First-principles data

C8H8Cl2CoN2S2 in C2/c by r²SCAN+rVV10 → other spins edge below the valence band top 0.39 eV, other spins edge above the conduction band bottom 0.43 eV
F8Na2Np in I4/mmm, No. 139 by r²SCAN+U → other spins edge below the valence band top 0.68 eV, other spins edge above the conduction band bottom 0.84 eV
Cl6CsInNb in C2/c, No. 15 by r²SCAN+rVV10 → other spins edge below the valence band top 1.27 eV, other spins edge above the conduction band bottom 0.47 eV
hexagonal gadolinium indate by r2SCAN → other spins edge below the valence band top 0.04 eV, other spins edge above the conduction band bottom 0.03 eV
MgMn5Ti(PO4)6 in P1 by r²SCAN+U → other spins edge below the valence band top 0.58 eV, other spins edge above the conduction band bottom 0.53 eV
C16H10CuN12 in P-1, No. 2 by r²SCAN+rVV10 → other spins edge below the valence band top 0.03 eV, other spins edge above the conduction band bottom 1.07 eV
EuKO12P4 in P21/c, No. 14 by r2SCAN → other spins edge below the valence band top 0.19 eV, other spins edge above the conduction band bottom 3.79 eV
MnO8TaV2 in Cmmm, No. 65 by r²SCAN+U → other spins edge below the valence band top 1.02 eV, other spins edge above the conduction band bottom 1.03 eV
cesium hexabromotungstate(V) (CsWBr6) in R3m, No. 160 by r²SCAN+U+rVV10 → other spins edge below the valence band top 0.22 eV, other spins edge above the conduction band bottom 0.69 eV
NiFe5O8 in C2/m by r²SCAN+U → other spins edge below the valence band top 0.99 eV, other spins edge above the conduction band bottom 0.70 eV
CeLiO2 in P21/c, No. 14 by r²SCAN+U → other spins edge below the valence band top 2.73 eV, other spins edge above the conduction band bottom 0.30 eV
C20H20MnN2O8 in P-1 by r²SCAN+rVV10 → other spins edge below the valence band top 1.05 eV, other spins edge above the conduction band bottom 0.05 eV